DFT results

PET-OMAD-S (machine-learned potential) predicts that BAl2As3 (No. 156) has a volume of the conventional unit cell of 118.9 Å³ and a number of atoms in the cell of 6. r2SCAN+D3(BJ)-ATM gives BaAu2O4 (No. 88) a volume of the conventional unit cell of 426.6 Å³, a number of atoms in the cell of 28 and a volume per atom of 15.24 Å³. r2SCAN meta-GGA predicts that B2 MgSc (Pm-3m) has a volume of the conventional unit cell (2 atoms) of 46.57 Å³. DFT (PBEsol) predicts that Ti3VCN (No. 44) has a volume of the conventional unit cell of 146.5 Å³ and a number of atoms in the cell of 12. r2SCAN+rVV10 gives scheelite-type CaZnF4 a volume of the conventional unit cell of 298.8 Å³ and a number of formula units Z of 4. WC predicts that KRhGeS4 (No. 74) has a volume of the conventional unit cell of 585.3 Å³ and a number of atoms in the cell of 28. DFT-LDA predicts that PbCdSe2 (No. 8) (remark: doubtful) has a volume of the conventional unit cell of 199.8 Å³ and a number of atoms in the cell of 8. r2SCAN meta-GGA predicts that wurtzite LiCl has a volume of the conventional unit cell of 82.43 Å³, a number of formula units Z of 2 and a volume per atom of 20.61 Å³. HISS predicts that Ba2Hg3Ga (No. 25) has a volume of the conventional unit cell of 187.7 Å³ and a number of formula units Z of 1. MACE-MPA-0 (machine-learned potential) gives Zr2N (No. 136) a volume of the conventional unit cell (Z = 2) of 97.51 Å³ and a volume per atom of 16.25 Å³. r2SCAN+rVV10 predicts that Bi4O5Cl2 (No. 14) has a volume of the conventional unit cell (Z = 2) of 461.6 Å³ and a volume per atom of 20.98 Å³. DFT (PBEsol) predicts that Sc4N2O3 (No. 12) has a volume of the conventional unit cell (Z = 2) of 220.4 Å³. MACE-MPA-0 (machine-learned potential) predicts that M'-YTaO4 (No. 13) has a volume of the conventional unit cell of 152.8 Å³ and a number of formula units Z of 2. vdW-DF-cx gives VPtS2Te2 (No. 10) a volume of the conventional unit cell of 130.9 Å³, a number of formula units Z of 1 and a volume per atom of 21.82 Å³. DFT (PBEsol) gives Li3AgH4 (No. 166) a volume of the conventional unit cell (hexagonal axes) of 206.3 Å³ and a number of formula units Z of 3. PET-OMat-S (machine-learned potential) predicts that Gd2Mn2O7 (No. 12) has a volume of the conventional unit cell (22 atoms) of 334.9 Å³.